Computed values

r²SCAN+U shifted to the HSE06 gap gives NiRhF6 (R-3) a n(0) of 1.86, an optical permittivity ε_opt of 3.45, an optical constant n at 589 nm of 2.06, a birefringence Δn at long wavelengths of 0.050, a birefringence Δn at 589 nm of 0.146 and a direct absorption onset at α = 1 μm⁻¹ of 2.23 eV.

DFT-r2SCAN predicts that caesium metaperiodate (CsIO4) (Pnma, #62) has an elastic constant C44 of 4.9 GPa, an elastic constant C55 of 8.9 GPa and an elastic constant C66 of 9.0 GPa.

DFT-PBEsol predicts that N2ScTi (R-3m, #166) has a total magnetic moment per atom of 0.00 Bohr magnetons per atom.

PET-OMat-S (machine-learned potential) gives Cu2Rh2TaW (Imm2, #44) a V/N of 14.3 Å³ per atom.

DFT-HSE06 gives the O vacancy in Ruddlesden-Popper Ca3O7Ti2 (at (0, 0.32, 0.55), Wyckoff 4a) (remark: further charges may be stable) a (2+/+) defect level above the top of the valence band of 4.05 eV, a (2+/+) defect level below the bottom of the conduction band of 0.01 eV, a (+/0) defect level above the top of the valence band of 4.06 eV and a (+/0) defect level below the bottom of the conduction band of 0.00 eV.

r²SCAN+U predicts that Cu2MgMn4O24P6 (P1, #1) has an elastic constant C45 of 9.3 GPa, an elastic constant C46 of 7.2 GPa and an elastic constant C56 of 5.8 GPa.

DFT-r2SCAN predicts that Cs5Hg19 (I4/m, #87) has a density of states at the Fermi energy of 0.36 per eV per atom.

DFT-r2SCAN predicts that Gd7HfO32SiV7(110) (I222, #23) has a surface energy of 0.69 J/m^2.

r²SCAN+rVV10 gives Co (0001) on a baryte-type BaSO4 (100) substrate (remark: this method failed a lab check: a work of adhesion's change between two substrates) a W_sep of 0.56 J/m^2, a work of adhesion (capped at twice the metal surface energy) of 0.56 J/m^2 and a Young contact angle θ_Y of 141 °.

DFT-r2SCAN gives AlBa2InPt6 (R-3m, #166) a 5p-projected electron count per In site in the occupied bands of 2.4, an E_F-referenced center of mass of the occupied In 5p partial DOS of -3.03 eV, a 3p-projected electron count per Al site in the occupied bands of 2.2 and an E_F-referenced center of mass of the occupied Al 3p partial DOS of -3.66 eV.

SevenNet-0 (machine-learned potential) predicts that InPdSc (Cmcm, #63) has a lowest zone-centre optic mode frequency (negative when imaginary) of -40.40 cm⁻¹.

DFT-r2SCAN gives MnN3Sr2 (Cmce, #64) (T = 300 K) a percentage ratio of third-order to harmonic forces under classical thermal sampling of 15, a percentage contribution of four-phonon processes to the scattering of heat-carrying phonons of 9 and a wave-like tunneling share of κ_L in percent of 9.